DFT results

At the r2SCAN level, ScRh4 (I4/m) shows an interband ε2 (3 eV) of 17 and an interband ε2 (5 eV) of 8.5.
At the r2SCAN level, rhombohedral LaMg2Pd2Ga2 (#166) shows a resistivity times mean free path along worst axis of 21.2 ×10⁻¹⁶ Ω m².
According to r2SCAN+U, orthorhombic iron uranate (#29) has an energy above hull of 114 meV/atom and a density of 7.76 g/cm³.
At the PBE0 level, the Cl_{O}–Li_{Ga} pair in β-gallium oxide shows a transition level above valence band (+1/0) of 1.42 eV and a transition level above valence band (0/-1) of 1.70 eV.
At the r2SCAN shifted to the HSE06 gap level, orthorhombic K2HgCl4·H2O (#55) shows an onset of direct absorption at 1 per μm of 4.31 eV, a calculated onset above band gap of 0.36 eV, an onset of direct absorption at 10 per μm of 4.78 eV, a direct absorption at 589 nm of 0.00 per μm and an efficiency of an ideal solar cell 0.5 μm thick by direct absorption of 0.0 %.
According to r2SCAN, monoclinic Sm2DyErN4 (#10) (remark: 4f levels left out) has a calculated band gap of 0.25 eV.
According to HSE06, AuRhIn2 (P4/mmm) (remark: without LO-TO splitting) has a top optical phonon of 167 cm⁻¹.
At the r2SCAN+rVV10 level, Rb2Np2PuSe6 (C2/m) shows a states at the Fermi level of 0.25 per eV per atom.
At the r2SCAN level, trigonal SrMgAg2Al2 (#164) shows a reflectance (450 nm) of 64 %, a reflectance (550 nm) of 52 %, a reflectance (633 nm) of 58 % and a reflectance (650 nm) of 61 %.
At the r2SCAN+SOC level, p-type conduction in triclinic Ba4Bi2O9 (#2) (remark: The undoped crystal's own electrons and holes change the coefficient by 10 μV/K or more up to 10¹⁸ per cm³ at 900 K, and the second set's often at heavier doping and lower temperature too. Those values hang on the gap, and on giving electrons and holes the same relaxation time. r2SCAN usually makes a gap too narrow; The holes are so heavy that they may hop rather than move in bands, which the calculation assumes) shows a Seebeck coefficient at 300 K (doping 1e+18 per cm³) of 702 μV/K, a Seebeck coefficient at 300 K (doping 1e+19 per cm³) of 503 μV/K, a Seebeck coefficient at 300 K (doping 1e+20 per cm³) of 304 μV/K and a Seebeck coefficient at 300 K (doping 1e+21 per cm³) of 95 μV/K.
According to r2SCAN, tetragonal MnRh6Cu (#123) has an electrons per atom (filled shells, Mn 3d) of 5.5, a band centre from the Fermi level (filled shells, Mn 3d) of -2.99 eV, an electrons per atom (filled shells, Rh 4d) of 8.3, a band centre from the Fermi level (filled shells, Rh 4d) of -2.79 eV, an electrons per atom (filled shells, Cu 3d) of 9.7 and a band centre from the Fermi level (filled shells, Cu 3d) of -2.68 eV.
At the r2SCAN level, orthorhombic Nb2Ni2Al (#65) shows a resistivity times mean free path along worst axis of 22.6 ×10⁻¹⁶ Ω m².
At the r2SCAN+rVV10 level, monoclinic C11H18O3 (#4) shows an electron mass (along a) of 2.4 m_e, an electron mass (along b) of 2.4 m_e and an electron mass (normal to the ab plane) of 46 m_e.
At the r2SCAN+SOC level, negative charge carriers (e⁻) in triclinic ordered CuIn0.5Al0.5Se0.5S1.5 (#1) shows a Seebeck coefficient at 600 K (doping 1e+18 per cm³) of -370 μV/K, a Seebeck coefficient at 600 K (doping 1e+19 per cm³) of -185 μV/K and a Seebeck coefficient at 600 K (doping 1e+20 per cm³) of -62 μV/K.
According to r2SCAN, La2MnN3 (Immm) has a nearest neighbours (Mn–N) of 1.96 Å and a nearest neighbours (La–N) of 2.50 Å.
According to r2SCAN with HSE06 band edges, a-Al2O3 with a ScTi metal gate (remark: a learned potential made the glass; doubtful) has a hole barrier of 4.828 eV.
At the r2SCAN level, tetragonal Na3Tl (#139) shows a density of 3.89 g/cm³, an energy above competing phases of 8 meV/atom, a cohesive energy of 1.43 eV/atom and a states at Fermi level of 0.54 per eV per atom.
According to PBEsol, wurtzite beryllium oxide (+1% uniaxial strain parallel to [1-100]) has a lowest optical phonon at the zone centre (negative if imaginary) of 323.3 cm⁻¹, a mean electronic relative permittivity of 3.131 and a long-wavelength refractive index (mean over directions) of 1.769. Experiment gives unstrained BeO (P63mc) an electronic permittivity of 3 (optical dielectric constant). Experiment gives unstrained BeO (bromellite (wurtzite type), P63mc) a refractive index of 1.719 (at 589 nm).
At the r2SCAN level, K5CuO2(CO3) (Aem2) shows an energy of formation of -1.53 eV per atom.
At the r2SCAN level, ZrRhIrSn (F-43m) shows a reflectance (450 nm) of 47 %, a reflectance (550 nm) of 42 %, a reflectance (633 nm) of 43 % and a reflectance (650 nm) of 42 %.
At the PBEsol+DMFT level, monoclinic Hf2Ti3VN6 (#6) shows a largest lasting moment of a d shell in the paramagnet of 2.097 μB and a largest instantaneous moment of a d shell of 2.513 μB.
According to r2SCAN+rVV10, C9H15N9OZn (Cc) has an elastic constant (C46) of 2.8 GPa.
At the r2SCAN+rVV10 level, monoclinic ordered ZnSnSb0.5P1.5 (#5) shows an elastic constant (C11) of 119 GPa, an elastic constant (C12) of 50.8 GPa, an elastic constant (C13) of 35.0 GPa, an elastic constant (C22) of 102 GPa, an elastic constant (C23) of 50.7 GPa and an elastic constant (C33) of 116 GPa.
According to r2SCAN, hexagonal Ti6ZnAs2 (#189) has a colour CIELAB (L*) of 76, a colour CIELAB (a*) of 5, a colour CIELAB (b*) of 1 and a colour CIELAB (C*) of 5.